DFT results

| Crystal | Space group | Case | Functional | Remark | Result |
|---|---|---|---|---|---|
| Cd7MgO8 | P3m1 | interstitial H atom | DD-RSH-CAM | - | transition level ε(+1/0) measured from the VBM 2.19 eV; transition level ε(+1/0) measured down from the CBM 0.02 eV |
| NaNi2(SeO4)2(OH)·H2O | Cm | - | r²SCAN+U | - | formation energy -1.19 eV atom⁻¹ |
| TaLi2SbO6 | R3 | Mössbauer signal from 121Sb nuclei | r²SCAN | - | chemical isomer shift of antimony with respect to InSb 8.74 mm/s; antimony nuclear quadrupole coupling e²Qq 0.04 mm/s; EFG V_zz (Sb) -0.096 ×10²¹ V/m²; η_Q(Sb) 0.00 |
| ZnWO4 | P2/c | O vacancy, site 4g at 0.28 0.39 0.06 | HSE06 | further charges may be stable | transition level ε(+2/+1) measured from the VBM 3.20 eV; transition level ε(+2/+1) measured down from the CBM 1.19 eV; transition level ε(+1/0) measured from the VBM 3.47 eV; transition level ε(+1/0) measured down from the CBM 0.92 eV; transition level ε(0/-2) measured from the VBM 4.11 eV; transition level ε(0/-2) measured down from the CBM 0.28 eV |
| In8Mg4Sr | I4/mmm | - | r²SCAN | - | volume-normalised absorption cross-section of a small spherical particle in water over 400–700 nm 8.2 μm²/μm³; volume-normalised absorption cross-section of a small spherical particle in water over 700–1350 nm 2.5 μm²/μm³ |
| Ni2Pt2Mn | C2/m | - | r²SCAN | - | magnetic moment per atom 1.13 μ_B/atom |
| AgNCO | Pm | - | PBEsol+D3(BJ) | - | total-energy difference E − E(ordered Cmcm) 28.70 meV per atom |
| Co2Ni7 | P-31m | - | r²SCAN | - | mean net atomic charge of Co from Bader analysis 0.16 e; mean net atomic charge of Ni from Bader analysis -0.05 e |
| Zn3CdTe4 | P-43m | Cd–Zn exchange defect, charge: 0 | r²SCAN+rVV10 | - | swap energy ΔE_swap for two nearby atoms -0.06 eV |
| CrLiFr2Cl6 | P-3m1 | - | r²SCAN+U+rVV10 | - | ΔE to next VB (same spin) 0.00 eV |
| K2U3O20I4 | P-1 | (011) facet, outermost layer K, subsurface O, from the bulk band edges | HSE06 | - | surface electron affinity χ 2.31 eV |
| Tl3Cu2ZnF9 | P-3m1 | - | r²SCAN | - | magnetic moment per atom 0.13 μ_B/atom |